With r2SCAN, we obtain for ZnGeN2 (space group I-42d) (at 600 K) a lattice thermal conductivity (a) of 27 W/(m K), a lattice thermal conductivity (b) of 27 W/(m K) and a lattice thermal conductivity (c) of 30 W/(m K).

With r2SCAN, we obtain for ordered Ba0.5Ca0.5TiO3 (space group #38) (600 K) a lattice thermal conductivity (a) of 3.7 W/(m K), a lattice thermal conductivity (b) of 3.0 W/(m K) and a lattice thermal conductivity (c) of 2.4 W/(m K).

With r2SCAN, we obtain for Na3La9O3(BO3)8 (space group #189) (300 K) a lattice thermal conductivity of 2.1 W/(m K), an isotopically pure lattice thermal conductivity of 2.3 W/(m K), a lattice thermal conductivity in 100 nm grains of 1.7 W/(m K), a lattice thermal diffusivity of 0.93 mm²/s, an isochoric heat capacity of 2.30 MJ/(m³ K) and a heat capacity weighted anharmonic linewidth percent of frequency of 3.2.

Calculations on K2SrNb6Cl18 (space group R-3) (at 300 K) with r2SCAN yield a lattice thermal conductivity of 0.71 W/(m K), an isotopically pure lattice thermal conductivity of 0.71 W/(m K), a lattice thermal conductivity in 100 nm grains of 0.57 W/(m K), a lattice thermal diffusivity of 0.46 mm²/s, an isochoric heat capacity of 1.55 MJ/(m³ K) and a heat capacity weighted anharmonic linewidth percent of frequency of 3.9.

Calculations on CoSbS3 (space group #62) (600 K) with r2SCAN yield a lattice thermal conductivity of 1.7 W/(m K), an isotopically pure lattice thermal conductivity of 1.7 W/(m K), a lattice thermal conductivity in 100 nm grains of 1.5 W/(m K), a lattice thermal diffusivity of 0.82 mm²/s, an isochoric heat capacity of 2.13 MJ/(m³ K) and a heat capacity weighted anharmonic linewidth percent of frequency of 4.3.

With r2SCAN, we obtain for BaY2Ge3O10 (space group #11) (300 K) a lattice thermal conductivity of 3.0 W/(m K), an isotopically pure lattice thermal conductivity of 3.0 W/(m K), a lattice thermal conductivity in 100 nm grains of 2.3 W/(m K), a lattice thermal diffusivity of 1.4 mm²/s, an isochoric heat capacity of 2.15 MJ/(m³ K) and a heat capacity weighted anharmonic linewidth percent of frequency of 2.0.

With r²SCAN+rVV10, we obtain for Se2S (space group #5) (300 K) a lattice thermal conductivity of 1.8 W/(m K), an isotopically pure lattice thermal conductivity of 1.8 W/(m K), a lattice thermal conductivity in 100 nm grains of 1.5 W/(m K), a lattice thermal diffusivity of 1.2 mm²/s, an isochoric heat capacity of 1.49 MJ/(m³ K) and a heat capacity weighted anharmonic linewidth percent of frequency of 3.0.

Calculations on MoMn2P12 (space group #15) (600 K) with r2SCAN yield a lattice thermal conductivity (a) of 14 W/(m K), a lattice thermal conductivity (b) of 14 W/(m K) and a lattice thermal conductivity (c) of 12 W/(m K).

With r2SCAN, we obtain for Sr3GeO5 (space group #130) (300 K) a lattice thermal conductivity of 2.3 W/(m K), an isotopically pure lattice thermal conductivity of 2.3 W/(m K), a lattice thermal conductivity in 100 nm grains of 2.0 W/(m K), a lattice thermal diffusivity of 1.1 mm²/s, an isochoric heat capacity of 2.21 MJ/(m³ K) and a heat capacity weighted anharmonic linewidth percent of frequency of 3.5.

Calculations on layered perovskite potassium tetrafluorozincate (300 K) with r2SCAN yield a lattice thermal conductivity (a) of 2.3 W/(m K), a lattice thermal conductivity (b) of 2.3 W/(m K) and a lattice thermal conductivity (c) of 1.7 W/(m K).

With r2SCAN, we obtain for Hf3NiPd3As4 (space group #6) (300 K) (remark: metallic, and in good metals electrons carry most of the heat; the lattice part leaves out scattering by electrons, so may be too high) a lattice thermal conductivity of 2.8 W/(m K), an isotopically pure lattice thermal conductivity of 2.8 W/(m K), a lattice thermal conductivity in 100 nm grains of 1.9 W/(m K), a lattice thermal diffusivity of 1.2 mm²/s, an isochoric heat capacity of 2.26 MJ/(m³ K) and a heat capacity weighted anharmonic linewidth percent of frequency of 1.9.

With r2SCAN, we obtain for Zr2FeNiSb2 (space group #122) (600 K) a lattice thermal conductivity (a) of 8.3 W/(m K), a lattice thermal conductivity (b) of 8.3 W/(m K) and a lattice thermal conductivity (c) of 8.4 W/(m K).

With r2SCAN, we obtain for InP3O9 (space group Cc) (at 600 K) a lattice thermal conductivity of 1.2 W/(m K), an isotopically pure lattice thermal conductivity of 1.2 W/(m K), a lattice thermal conductivity in 100 nm grains of 1.1 W/(m K), a lattice thermal diffusivity of 0.45 mm²/s, an isochoric heat capacity of 2.62 MJ/(m³ K) and a heat capacity weighted anharmonic linewidth percent of frequency of 7.7.

With r²SCAN+U, we obtain for CuNiF6 (space group #148) (600 K) a lattice thermal conductivity (a) of 4.9 W/(m K), a lattice thermal conductivity (b) of 4.9 W/(m K) and a lattice thermal conductivity (c) of 7.1 W/(m K).

Calculations on ordered WSe0.5S1.5 (space group #187) (600 K) with r²SCAN+rVV10 yield a lattice thermal conductivity (a) of 72 W/(m K), a lattice thermal conductivity (b) of 72 W/(m K) and a lattice thermal conductivity (c) of 0.67 W/(m K).

With r2SCAN, we obtain for Hf5Si4 (space group #92) (600 K) (remark: metallic, and in good metals electrons carry most of the heat; the lattice part leaves out scattering by electrons, so may be too high) a lattice thermal conductivity (a) of 4.6 W/(m K), a lattice thermal conductivity (b) of 4.6 W/(m K) and a lattice thermal conductivity (c) of 3.6 W/(m K).